LDA gives MgCd3Te4 (No. 25) a unit cell volume of 267.6 Å³ and a number of formula units Z of 1.
r2SCAN gives Y2NiRh (P21/m) a cell volume (Z = 2) of 165.3 Å³.
r2SCAN gives Ca2YCu9 (No. 166) a unit cell volume (hexagonal axes) of 564.1 Å³, a number of atoms in the cell of 36 and a volume per atom of 15.67 Å³.
PBEsol predicts that TiVMnFe (P4mm) has a volume of the conventional unit cell of 47.59 Å³ and a number of atoms in the cell of 4.
PET-OMat-S (machine-learned potential) predicts that Ti (Fm-3m) has a volume of the conventional unit cell (4 atoms) of 68.93 Å³.
MS2 gives Cr3Si-type Nb3Al a volume of the conventional unit cell of 137.8 Å³ and a number of formula units Z of 2.
r2SCAN predicts that In2Ga3AsSb4 (No. 160) has a cell volume V (hexagonal axes, 30 atoms) of 900.8 Å³.
r2SCAN predicts that Hf3Al (No. 194) has a cell volume (8 atoms) of 161.4 Å³ and a volume per atom of 20.18 Å³.
PBEsol predicts that K2InGaTe4 (No. 82) has a conventional cell volume of 592.7 Å³, a number of formula units Z of 2 and a volume per atom of 37.04 Å³.
PBE gives Al3GaP2As2 (No. 160) a cell volume (hexagonal axes) of 532.4 Å³ and a number of atoms in the cell of 24.
r2SCAN gives Fr2TlNbO4 (No. 82) a unit cell volume (16 atoms) of 402.1 Å³.
vdW-DF-C09 predicts that CdSiS3 (No. 148) has a unit cell volume (hexagonal axes) of 567.9 Å³, a number of atoms in the cell of 30 and a volume per atom of 18.93 Å³.